| Formula | Symmetry | Method | Result |
|---|---|---|---|
| strontium lanthanum yttrium telluride (Sr3LaY3Te8) | R-3m | r2SCAN+rVV10 | Sr 4d partial density of states at the Fermi level per eV per Sr atom 0.30; La 5d partial density of states at the Fermi level per eV per La atom 0.53; La 4f partial density of states at the Fermi level per eV per La atom 0.069; Y 4d partial density of states at the Fermi level per eV per Y atom 0.87; Te 5s partial density of states at the Fermi level per eV per Te atom 0.003; Te 5p partial density of states at the Fermi level per eV per Te atom 0.052 |
| titanium palladium arsenide (TiPdAs) | P-62m | r2SCAN | Ti 3d partial density of states at the Fermi level per eV per Ti atom 0.31; Pd 4d partial density of states at the Fermi level per eV per Pd atom 0.031; As 4s partial density of states at the Fermi level per eV per As atom 0.003; As 4p partial density of states at the Fermi level per eV per As atom 0.018 |
| Sc-Zr-Ru-Ga compound ScZr2Ru4Ga | R-3m | r2SCAN | Sc 3d partial density of states at the Fermi level per eV per Sc atom 0.22; Zr 4d partial density of states at the Fermi level per eV per Zr atom 0.39; Ru 4d partial density of states at the Fermi level per eV per Ru atom 0.44; Ga 4s partial density of states at the Fermi level per eV per Ga atom 0.057; Ga 4p partial density of states at the Fermi level per eV per Ga atom 0.26 |
| Mn-Cu-Zn-Ga compound MnCuZnGa | Pmmm | r2SCAN | Mn 3d partial density of states at the Fermi level per eV per Mn atom 0.43; Cu 3d partial density of states at the Fermi level per eV per Cu atom 0.079; Zn 3d partial density of states at the Fermi level per eV per Zn atom 0.009; Ga 4s partial density of states at the Fermi level per eV per Ga atom 0.031; Ga 4p partial density of states at the Fermi level per eV per Ga atom 0.29 |